Within DFT-r2SCAN, a neutral In monovacancy in InAl$_{3}$N$_{4}$ [#8] (In-rich) is found to have a ΔE$_{f}$ of 5.69 eV.
Within PET-OMat-S (machine-learned potential), a neutral N monovacancy (next to 2 V and 4 W) in VW$_{3}$N$_{4}$ [#25] (32-atom supercell, referenced to the pure elements) is found to have a ΔE$_{f}$ of 1.25 eV.
Within DFT-r2SCAN, a neutral Al monovacancy in α-aluminum fluoride (Al-rich) is found to have a ΔE$_{f}$ of 19.56 eV.
A neutral Sb monovacancy (site 1 of 2) in Sc$_{4}$Sb$_{2}$PS [#10] (32-atom supercell, referenced to the pure elements) was studied in PET-OMAD-S (machine-learned potential), where its ΔE$_{f}$ equals 2.57 eV.
Within PBEsol+D3(BJ), a neutral Cd antisite on the Zn site in Mg$_{2}$CdZnTe$_{4}$ [#8] (32-atom supercell, referenced to the pure elements) (remark: doubtful: it includes the strain energy of another functional's geometry) is found to have a ΔE$_{f}$ of -0.24 eV.
A neutral Mg interstitial in MgZn$_{6}$Ga$_{2}$ [#71] (27-atom supercell, referenced to the pure elements) was studied in DFT-r2SCAN (remark: doubtful: a label or description may not fit the structure that was computed), where its ΔE$_{f}$ equals -0.30 eV.
Within r²SCAN+rVV10, a neutral Fe antisite on the Ni site (next to 4 Fe and 8 Pt) in Fe$_{2}$Pt$_{4}$Ni$_{3}$ [#12] (36-atom supercell, referenced to the pure elements) (remark: doubtful: it includes the strain energy of another functional's geometry) is found to have a ΔE$_{f}$ of -0.19 eV.
Within r²SCAN+D3(BJ), a neutral Te vacancy (site 3 of 4) in Hf3SSeTe4 [P3m1] (36-atom cell, from the pure elements) is found to have a ΔE$_{f}$ of 3.56 eV.
A neutral I antisite on the Bi site in LaBi$_{2}$O$_{4}$I [#123] (32-atom supercell, referenced to the pure elements) was studied in DFT-HSE06 (remark: doubtful: it includes the strain energy of another functional's geometry), where its ΔE$_{f}$ equals 3.47 eV.
A neutral O monovacancy (site 1 of 4) in lanthanum niobate [#4] (24-atom supercell, referenced to the pure elements) was studied in DFT-r2SCAN, where its ΔE$_{f}$ equals 5.86 eV.
Within DFT-r2SCAN, a neutral Au vacancy (4-fold site) in La2Au3ZnGa4 [P-4m2] (30-atom cell, from the pure elements) is found to have a ΔE$_{f}$ of 1.77 eV.
A neutral P vacancy in NaIr2P2 [I4/mmm] (P-rich) was studied in DFT-r2SCAN, where its ΔE$_{f}$ equals 1.72 eV.
Within DFT-r2SCAN, a neutral Mn antisite on the Al site (next to 8 Cu and 4 Zn) in MnCu$_{4}$ZnAl$_{2}$ [#123] (32-atom supercell, referenced to the pure elements) (remark: doubtful: it includes the strain energy of another functional's geometry) is found to have a ΔE$_{f}$ of 0.78 eV.
Within DFT-HSE06, a neutral Ba monovacancy in Ba$_{2}$PdAu$_{6}$Si [#166] (30-atom supercell, referenced to the pure elements) (remark: doubtful: it includes the strain energy of another functional's geometry) is found to have a ΔE$_{f}$ of 3.02 eV.
Within PET-OMat-S (machine-learned potential), a neutral Te monovacancy (site 4 of 4) in Mo$_{2}$VReTe$_{8}$ [#44] (24-atom supercell, referenced to the pure elements) (remark: doubtful: it includes the strain energy of another functional's geometry) is found to have a ΔE$_{f}$ of 1.45 eV.
Within optB88-vdW, a neutral Al antisite on the Ru site (14-fold site) in Ru$_{3}$PtAl$_{4}$ [#166] (32-atom supercell, referenced to the pure elements) (remark: doubtful: it includes the strain energy of another functional's geometry) is found to have a ΔE$_{f}$ of 0.91 eV.
Within DFT-r2SCAN, a neutral O monovacancy (next to 2 Hf and 1 Ti) in HfTi$_{2}$SiO$_{8}$ [#10] (48-atom supercell, referenced to the pure elements) (remark: doubtful) is found to have a ΔE$_{f}$ of 6.22 eV.
A neutral interstitial F atom in B$_{2}$PSb [#160] (32-atom supercell, referenced to the pure elements) was studied in r²SCAN+D3(BJ), where its ΔE$_{f}$ equals -0.05 eV.
Within WC, a neutral Pd monovacancy (site 3 of 4) in Ca$_{2}$Pd$_{7}$GaP$_{3}$ [#119] (26-atom supercell, referenced to the pure elements) (remark: doubtful: it includes the strain energy of another functional's geometry) is found to have a ΔE$_{f}$ of 1.54 eV.
Within DFT-r2SCAN, a neutral S vacancy in murchisite (Cr5S6) [P-31c] (S-rich) is found to have a ΔE$_{f}$ of 2.67 eV.
Within r²SCAN+rVV10, a neutral Ba monovacancy (site 2 of 2) in Ba$_{2}$PtNi [#160] (28-atom supercell, referenced to the pure elements) (remark: doubtful: it includes the strain energy of another functional's geometry) is found to have a ΔE$_{f}$ of 2.34 eV.
Within DFT-r2SCAN, a neutral Nb monovacancy in Nb$_{3}$Se$_{4}$ [#176] (Nb-rich) is found to have a ΔE$_{f}$ of 1.91 eV.
Within DFT-r2SCAN, a neutral O monovacancy in Ca$_{2}$AlCrO$_{5}$ [#46] (O-rich) is found to have a ΔE$_{f}$ of 5.58 eV.
A neutral Se vacancy in Sc2TeSe2 [Immm] (Se-rich) was studied in r²SCAN+rVV10, where its ΔE$_{f}$ equals 4.12 eV.